DFT (r2SCAN) run on CaAgIn (Pnma) finished: mean atoms-in-molecules (AIM) charge on Ca = 1.38 e, mean atoms-in-molecules (AIM) charge on Ag = -1.01 e, mean atoms-in-molecules (AIM) charge on In = -0.38 e
r2SCAN+rVV10 run on tetragonal RbAgCdTe2 (I-4m2) finished: mean atoms-in-molecules (AIM) charge on Rb = 0.80 e, mean atoms-in-molecules (AIM) charge on Ag = 0.10 e, mean atoms-in-molecules (AIM) charge on Cd = 0.60 e, mean atoms-in-molecules (AIM) charge on Te = -0.75 e